DFT results

At the r²SCAN level, MoB2 (space group P63/mmc) shows a volume of the conventional unit cell (Z = 4) of 109.5 Å³. According to PBEsol, LaLu4AgS8 (space group R3m) has a conventional cell volume (hexagonal axes) of 1030 Å³ and a number of formula units Z of 3. At the TM level, BeCdHgTe3 (space group Cm) shows a unit cell volume (12 atoms) of 356.6 Å³. According to r²SCAN, TiNpKO5 (space group C2/c) has a unit cell volume of 521.3 Å³ and a number of formula units Z of 4. At the r²SCANh level, Ga6In7Ag14TlO28 (space group P-3) shows a volume of the unit cell of 757.1 Å³ and a number of formula units Z of 1. At the LDA level, Ge3SiC (space group Cm) shows a conventional cell volume of 339.2 Å³ and a number of atoms in the cell of 20. At the r²SCAN level, SrCa2Ga2 (space group C2/m) shows a unit-cell volume (Z = 2) of 320.8 Å³. According to PET-MAD-S 1.6 (machine-learned potential), RhHf2 (space group I4/mcm) has a volume of the unit cell (12 atoms) of 230.7 Å³. At the r²SCAN level, Al7Zn (space group Fm-3m) shows a volume of the conventional unit cell of 502.7 Å³ and a number of atoms in the cell of 32. At the r²SCAN level, PtZr (space group Cmcm) shows a cell volume of 153.1 Å³, a number of formula units Z of 4 and a volume per atom of 19.14 Å³. At the r²SCAN+rVV10 level, olivine-type Ca2SiSe4 shows a volume of the unit cell of 780.6 Å³ and a number of atoms in the cell of 28. At the r²SCAN level, RuRb4F6 (space group R-3c) shows a unit cell volume (hexagonal axes) of 1249 Å³ and a number of formula units Z of 6. At the r²SCAN level, In2PdGeS4 (space group P1) shows a unit-cell volume (8 atoms) of 175.1 Å³. At the PBE level, Ni3Zr2Ge2Si2 (space group Cmce) shows a unit cell volume (36 atoms) of 518.4 Å³. At the r²SCAN level, VNa3S4 (space group I-43m) shows a volume of the unit cell of 347.0 Å³ and a number of atoms in the cell of 16. According to PBE, In2AuPtGe2 (space group R-3m) has a unit cell volume (hexagonal axes, Z = 3) of 396.5 Å³. According to PBE, VZr2B6 (space group R-3m) has a unit-cell volume (hexagonal axes) of 258.4 Å³ and a number of atoms in the cell of 27. According to HSEsol, Cd3MgTe4 (space group Amm2) has a volume of the unit cell of 542.1 Å³ and a number of formula units Z of 2. At the r²SCAN level, BiPtAc (space group P63/mmc) shows a cell volume of 172.2 Å³ and a number of formula units Z of 2. At the r²SCAN level, BiSr4O6 (space group R-3c) shows a unit cell volume (hexagonal axes, 66 atoms) of 1090 Å³ and a volume per atom of 16.51 Å³. At the r²SCAN level, Pd4LaGe (space group Cmmm) shows a cell volume of 217.7 Å³ and a number of atoms in the cell of 12. At the r²SCAN level, Ir2NiLa2 (space group Cmce) shows a unit cell volume (20 atoms) of 418.0 Å³ and a volume per atom of 20.90 Å³. At the PET-OMat-S (machine-learned potential) level, ScAlNa2Te4 (space group P2/m) shows a unit cell volume of 229.9 Å³, a number of formula units Z of 1 and a volume per atom of 28.74 Å³. According to GFN1-xTB (tight binding), Ga5AlP2As4 (space group R3) has a conventional cell volume (hexagonal axes) of 830.2 Å³ and a number of formula units Z of 3. According to PBEsol, MoNbB2 (space group Pmc21) has a conventional cell volume of 85.47 Å³, a number of atoms in the cell of 8 and a volume per atom of 10.68 Å³. At the r²SCAN level, Al3IrMg2 (space group P63/mmc) shows a unit-cell volume (12 atoms) of 199.3 Å³. According to r²SCAN, TmDy2Li3Se6 (space group C2/m) has a volume of the conventional unit cell (Z = 2) of 548.9 Å³ and a volume per atom of 22.87 Å³. At the PBEsol level, coloradoite (HgTe) shows a unit cell volume of 276.9 Å³ and a number of atoms in the cell of 8. At the optPBE-vdW level, W3Ti3C4 (space group P3m1) shows a cell volume of 124.5 Å³ and a number of atoms in the cell of 10. According to PBEsol, CaHN (space group Ama2) has a unit cell volume (Z = 4) of 128.9 Å³. At the rigid-ion Morse (force field) level, SnZnO3 (space group C2/m) shows a unit cell volume of 242.5 Å³ and a number of formula units Z of 4. According to r²SCAN, AlCo3Fe2 (space group Cmmm) has a volume of the unit cell (Z = 2) of 137.2 Å³.